DFT results

- FePt2Ni2 [R-3m]: PBEsol conventional cell volume (hexagonal axes, 15 atoms) 191.5 Å³
- cubic HfO2 [Fm-3m]: PET-OMat-S (machine-learned potential) volume of the conventional unit cell (12 atoms) 130.4 Å³
- Zr3GaC [No. 63]: PBEsol conventional cell volume 346.0 Å³, number of formula units Z 4
- barium bromate [No. 15]: r2SCAN conventional cell volume (Z = 4) 654.1 Å³, volume per atom 18.17 Å³
- InSb2Se4I [No. 12]: r2SCAN unit cell volume (16 atoms) 467.4 Å³, volume per atom 29.21 Å³
- TiWMn [No. 107]: r2SCAN volume of the conventional unit cell (Z = 2) 84.29 Å³, volume per atom 14.05 Å³
- Ba2BiTaO6 [No. 123]: r2SCAN unit cell volume 158.4 Å³, number of atoms in the cell 10, volume per atom 15.84 Å³
- Cs3FBr2 [No. 187]: PBE cell volume (6 atoms) 255.1 Å³
- CdPbS2 [P-4m2]: PET-OMAD-S (machine-learned potential) cell volume V (4 atoms) 117.8 Å³
- Ti3Fe3C [No. 227]: r2SCAN cell volume (112 atoms) 1428 Å³
- K6ZnS4 [No. 186]: PBEsol cell volume (22 atoms) 612.2 Å³, volume per atom 27.83 Å³
- LaZn4Ge3 [P4/mmm]: r2SCAN conventional cell volume 152.0 Å³, number of atoms in the cell 8, volume per atom 19.00 Å³
- NiGaF5 [No. 20]: r²SCAN+U unit-cell volume 308.6 Å³, number of formula units Z 4
- Sc2ZrC [No. 166]: r2SCAN volume of the conventional unit cell (hexagonal axes) 231.2 Å³, number of atoms in the cell 12
- Sc3MnCo2C3 [No. 66]: r2SCAN unit-cell volume 481.7 Å³, number of atoms in the cell 36
- magnesium metagermanate [No. 8]: PET-OMat-S+D3(BJ) (machine-learned potential) unit cell volume (20 atoms) 218.6 Å³, volume per atom 10.93 Å³